Computed values

a learned potential, in random cells that it relaxed and DFT didn't gives Pd4SnSb3 [Imm2, orthorhombic] (pair: Sb Sn) an ordering energy ΔE_ord from a machine-learned interatomic potential, in cells optimised with that potential and not with DFT of 2 meV/atom.
a learned potential, in random cells that it relaxed and DFT didn't gives Al4Si4C7 [R-3m, rhombohedral] (pair: Al Si) an ordering energy ΔE_ord from a machine-learned interatomic potential, in cells optimised with that potential and not with DFT of 132 meV/atom.